Q: What does DFT-r2SCAN give for CaBi6O4(AsO4)4 (P-1)?
A: The distance to the next valence band is 0.01 eV.

Q: What does DFT-r2SCAN give for Cu2ZnSiTe3S (Cm)?
A: The distance to the next valence band is 0.09 eV.

Q: What does DFT-r2SCAN give for monoclinic CaAlH5 (calcium aluminum pentahydride) (P21/c)?
A: The distance to the next valence band is 0.12 eV.

Q: What does r2SCAN+rVV10 give for monoclinic Zn4(C2O4)(PO4)2·2H2O (P21/c)?
A: The distance to the next valence band is 0.00 eV.

Q: What does DFT-r2SCAN give for Li2Ga2GeS6 (Fdd2)?
A: The distance to the next valence band is 0.00 eV.

Q: What does r2SCAN+rVV10 give for TlLaI (P-3m1)?
A: The distance to the next valence band is 0.32 eV.

Q: What does DFT-r2SCAN give for orthorhombic Pr4O4Se3 (Amm2)?
A: The distance to the next valence band is 0.05 eV.

Task: estimate the DFT-r2SCAN result for triclinic Lu4(Te4O10)(SO4)4 (P-1).
Answer: distance to the next valence band 0.02 eV

Q: What does r2SCAN+rVV10 give for C7H6N2O2S (Pna21)?
A: The distance to the next valence band is 0.00 eV.

Task: estimate the DFT-r2SCAN result for orthorhombic LaPrZr2O7 (Imma).
Answer: distance to the next valence band 0.00 eV

Task: estimate the r2SCAN+rVV10 result for orthorhombic AgAlTeSe (I212121).
Answer: distance to the next valence band 0.01 eV

Task: estimate the r2SCAN+rVV10 result for triclinic (C8H12N2)(C2H2O4) (P-1).
Answer: distance to the next valence band 0.18 eV

Task: estimate the DFT-r2SCAN result for triclinic CsCO2N4 (P-1).
Answer: distance to the next valence band 0.20 eV

Task: estimate the r2SCAN+rVV10 result for monoclinic Sr2ZnBiN (P21/m).
Answer: distance to the next valence band 0.57 eV

Q: What does r2SCAN+rVV10 give for triclinic C14H9IN2 (P-1)?
A: The distance to the next valence band is 0.03 eV.

Q: What does r2SCAN+rVV10 give for rhombohedral HfHSeI (R3m)?
A: The distance to the next valence band is 0.73 eV.